First-principles data

Q: What does DFT (LDA) give for In₃S₂ (C2/m, #12)?
A: The unit cell volume (10 atoms) is 231.0 Å³.

Q: What does PET-MAD-S 1.6+D3(BJ) (machine-learned potential) give for Sn₇BaP₁₀ (P1, #1)?
A: The unit cell volume is 465.4 Å³ and the number of atoms in the cell is 18.